Calculated properties

Cu₂P (Fm3̄m, No. 225) was studied in HSE06, where its cell volume V equals 165.4 Å³ and its number of formula units Z equals 4. Within r2SCAN+U, CaBiFeTiO₆ (R3, No. 146) is found to have a unit-cell volume (hexagonal axes, Z = 3) of 360.3 Å³. K₃WS₄ (I4̄3m, No. 217) was studied in LDA, where its cell volume equals 407.9 Å³ and its number of formula units Z equals 2. Within r2SCAN+U, V2W3O14 (P21/c) is found to have a unit cell volume (76 atoms) of 1063 Å³ and a volume per atom of 13.99 Å³. SrThAs₂ (R3̄m, No. 166) was studied in HSE06, where its unit cell volume (hexagonal axes, 12 atoms) equals 353.4 Å³. Tm₃Fe₄Ge₄ (Immm, No. 71) was studied in PBE, where its volume of the conventional unit cell equals 370.7 Å³ and its number of atoms in the cell equals 22. Lu2Y6N7 (Fm-3m) was studied in r2SCAN+rVV10, where its cell volume V equals 913.8 Å³, its number of formula units Z equals 4 and its volume per atom equals 15.23 Å³. Within WC, Ca₂CoWO₆ (Fm3̄m, No. 225) is found to have a unit cell volume of 466.7 Å³ and a number of formula units Z of 4. Ba2AgSb (Fm-3m) was studied in PBEsol, where its unit cell volume (Z = 4) equals 547.1 Å³ and its volume per atom equals 34.19 Å³. LiFeZr2O6 (R3) was studied in r2SCAN+rVV10, where its unit cell volume (hexagonal axes, 30 atoms) equals 341.7 Å³ and its volume per atom equals 11.39 Å³. Ru3Al5 (P2/m) was studied in r2SCAN, where its cell volume V (8 atoms) equals 122.8 Å³ and its volume per atom equals 15.35 Å³. Within HSE06, beta-Ga2O3 (C2/m) is found to have a conventional cell volume of 210.6 Å³ and a number of atoms in the cell of 20. VZn₂ (I4/mmm, No. 139) was studied in r2SCAN, where its cell volume V (Z = 2) equals 82.92 Å³. Cs3Nb2Cl15 (P-1) was studied in r2SCAN+rVV10, where its cell volume (20 atoms) equals 607.2 Å³. TlBa2RuO6 (Fm-3m) was studied in r2SCAN, where its cell volume (Z = 4) equals 580.4 Å³. GeBO₃ (C2, No. 5) was studied in r2SCAN, where its unit cell volume equals 311.6 Å³ and its number of formula units Z equals 4.